Simulation summary

ReAgF6 (#148) / PBEsol (remark: doubtful) / unit cell volume (hexagonal axes) 383.2 Å³ / number of formula units Z 3
GeF4 (#217) / r²SCAN+rVV10 / unit cell volume (10 atoms) 141.6 Å³ / volume per atom 14.16 Å³
Mn2AlO2F3 (#9) / r²SCAN+U / unit cell volume 349.1 Å³ / number of formula units Z 4
Ga2Al4P3Sb3 (#115) / LDA / unit cell volume 285.3 Å³ / number of atoms in the cell 12 / volume per atom 23.77 Å³